DFT results

Q: What does DFT (r2SCAN) give for BGaHfO5 in #14?
A: The unit cell volume is 336.3 Å³ and the number of atoms in the cell is 32.

Task: estimate the DFT (PBEsol) result for Cl2FLa in #15.
Answer: cell volume 374.4 Å³ and number of atoms in the cell 16

Task: estimate the DFT (r2SCAN) result for FSY in #166.
Answer: volume of the unit cell (hexagonal axes) 351.8 Å³ and number of atoms in the cell 18

Task: estimate the DFT (PBEsol) result for CaZn4Si3 in P4/mmm.
Answer: volume of the conventional unit cell 137.0 Å³, number of formula units Z 1 and volume per atom 17.13 Å³

Q: What does DFT (PBE) give for GeHfSi2Te8 in #156?
A: The unit cell volume (Z = 1) is 808.2 Å³ and the volume per atom is 67.35 Å³.

Q: What does r2SCAN+rVV10 give for As3CsNa in #69?
A: The unit cell volume (40 atoms) is 1254 Å³.

Task: estimate the HSEsol result for cubic perovskite Br3CdCs.
Answer: volume of the conventional unit cell 163.6 Å³ and number of formula units Z 1

Task: estimate the PET-OMat-S (machine-learned potential) result for AlCaCu2 in #194.
Answer: unit cell volume 155.3 Å³ and number of formula units Z 2

Q: What does DFT (r2SCAN) give for Fe3Ga2Mn3 in #115?
A: The unit cell volume is 104.5 Å³, the number of formula units Z is 1 and the volume per atom is 13.06 Å³.

Q: What does DFT (PBEsol) give for GeSn in #12?
A: The cell volume is 456.5 Å³, the number of formula units Z is 8 and the volume per atom is 28.53 Å³.

Task: estimate the rVV10 result for In4SeS3 in Cm.
Answer: conventional cell volume 453.7 Å³, number of atoms in the cell 16 and volume per atom 28.35 Å³

Task: estimate the DFT (r2SCAN) result for Al4NiSr in #63.
Answer: cell volume (Z = 4) 446.6 Å³